| Formula | Functional | Remark | Result |
|---|---|---|---|
| CuZn(110) on YF3(010) (β-YF3 structure) | r2SCAN+rVV10 | this method failed a lab check: a work of adhesion's change between two substrates | ideal work of separation 0.34 J/m²; metal–substrate work of adhesion Wa (not exceeding 2σ_metal) 0.34 J/m²; Young–Dupré contact angle 142 deg |
| Fm-3m Pt (100) on top of P6/mmm NbAu2 (10-10), fit 3 | r2SCAN+rVV10 | - | ideal work of separation 6.02 J/m²; shortest nearest-neighbour distance across the interface 2.59 angstrom; contact potential difference Φ(Pt) − Φ(NbAu2) 1.79 eV |
| R-3m CdCN2 (01-12) on top of Fm-3m SrO (100) | r2SCAN+rVV10 | - | ideal work of separation 0.575 J/m²; shortest nearest-neighbour distance across the interface 2.28 angstrom; interfacial dipole energy 1.18 eV |
| Pmn21 Cu2ZnSiS4(010) on Fm-3m ZrO2(111) | r2SCAN+rVV10 | - | ideal work of separation 0.72 J/m²; shortest nearest-neighbour distance across the interface 2.06 angstrom; interfacial dipole energy 0.28 eV |
| Im-3m Mo(110) on R-3m CdCl2(0001), fit 2 | r2SCAN+rVV10 | this method failed a lab check: work of separation | ideal work of separation 0.840 J/m² |
| Pnnm Bi2O2S (021) on top of P63mc MgTe (10-10) | r2SCAN+rVV10 | - | ideal work of separation 0.613 J/m²; shortest nearest-neighbour distance across the interface 1.94 angstrom; interfacial dipole energy -1.02 eV |
| Fm-3m Pb(100) on I-42m Ag2BaGeS4(001) | r2SCAN+rVV10 | this method failed a lab check: work of separation | ideal work of separation 0.459 J/m² |
| Im-3m Na(111) on P63/mmc TaS2(0001) | r2SCAN+rVV10 | - | ideal work of separation 1.60 J/m²; shortest nearest-neighbour distance across the interface 2.62 angstrom; contact potential difference Φ(Na) − Φ(TaS2) -3.44 eV |
| Fm-3m KH (100) on top of C2221 BaNb2O6 (021) | r2SCAN+rVV10 | - | ideal work of separation 0.390 J/m²; shortest nearest-neighbour distance across the interface 2.60 angstrom; interfacial dipole energy -0.518 eV |
| Ia-3 Sc2O3 (100) on top of I4/mmm Ba3In2O6 (001) | r2SCAN+rVV10 | - | ideal work of separation 1.43 J/m²; shortest nearest-neighbour distance across the interface 1.99 angstrom; interfacial dipole energy 1.03 eV |
| I41/amd YVO4(110) on Fm-3m SrS(100) | r2SCAN+rVV10 | - | ideal work of separation 0.463 J/m²; shortest nearest-neighbour distance across the interface 2.53 angstrom; interfacial dipole energy 0.622 eV |
| Fm-3m LuS (100) on top of I-4 ZnGa2S4 (100) | r2SCAN+rVV10 | this method failed a lab check: work of separation | ideal work of separation 1.23 J/m² |
| Pm-3m KZnF3 (100) on top of Fm-3m PbS (100) | r2SCAN+rVV10 | - | ideal work of separation 1.30 J/m²; shortest nearest-neighbour distance across the interface 2.36 angstrom; interfacial dipole energy 0.654 eV |
| R-3m NaInSe2 (10-14) on top of Fd-3m Ge (110), fit 2 | r2SCAN+rVV10 | - | ideal work of separation 0.709 J/m²; shortest nearest-neighbour distance across the interface 2.52 angstrom; interfacial dipole energy -0.955 eV |
| F-43m NbRuSb (110) on top of F-43m BAs (110) | r2SCAN+rVV10 | - | ideal work of separation 2.03 J/m²; shortest nearest-neighbour distance across the interface 2.22 angstrom; interfacial dipole energy -0.80 eV |
| I4mm Pb2ZrTiO6 (110) [perovskite (100)] on top of Pm-3m BaZrO3 (100) | r2SCAN+rVV10 | - | ideal work of separation 2.84 J/m²; shortest nearest-neighbour distance across the interface 1.94 angstrom; interfacial dipole energy 1.75 eV |
| OsO2 (110) (rutile type)–Cu (111) interface | r2SCAN+rVV10 | - | ideal work of separation 1.97 J/m²; metal–substrate work of adhesion Wa (not exceeding 2σ_metal) 1.97 J/m²; Young–Dupré contact angle 86 deg; interfacial spacing d 1.50 angstrom |
| P42/mnm RuO2 (110) on top of Fm-3m LaTe (100) | r2SCAN+rVV10 | - | ideal work of separation 3.39 J/m²; shortest nearest-neighbour distance across the interface 2.35 angstrom; contact potential difference Φ(RuO2) − Φ(LaTe) 2.78 eV |
| P4/nmm LaOCl(001) on P42/mnm SnO2(110) | r2SCAN+rVV10 | - | ideal work of separation 0.549 J/m²; shortest nearest-neighbour distance across the interface 2.63 angstrom; interfacial dipole energy -0.770 eV |
| Fm-3m Pt (111) on top of R-3m Bi2Te3 (0001) | r2SCAN+rVV10 | this method failed a lab check: work of separation | ideal work of separation 1.59 J/m² |
| P63mc BeO (10-10) on top of Immm CsO (011) | r2SCAN+rVV10 | - | ideal work of separation 0.227 J/m²; shortest nearest-neighbour distance across the interface 3.23 angstrom; interfacial dipole energy 0.520 eV |
| R-3m Sr2NI (10-14) on top of I-42m Cu2HgSiTe4 (110) | r2SCAN+rVV10 | - | ideal work of separation 0.616 J/m²; shortest nearest-neighbour distance across the interface 1.85 angstrom; interfacial dipole energy -1.60 eV |
| I41/amd Mo2N (100) on top of I4/mmm Pr2O2Te (102) | r2SCAN+rVV10 | this method failed a lab check: work of separation | ideal work of separation 1.33 J/m² |
| Pm-3n V3Si (100) on top of Immm V3B4 (001) | r2SCAN+rVV10 | - | ideal work of separation 4.93 J/m²; shortest nearest-neighbour distance across the interface 2.20 angstrom; contact potential difference Φ(V3Si) − Φ(V3B4) -0.295 eV |